With r2SCAN meta-GGA, we obtain for MgZr2O5 (space group Cmcm) a net spin moment of 0.00 Bohr magnetons per atom. Calculations on V₂NbSb (space group P4₂/mmc, No. 131) with r2SCAN meta-GGA yield a net spin moment of 0.00 Bohr magnetons per atom.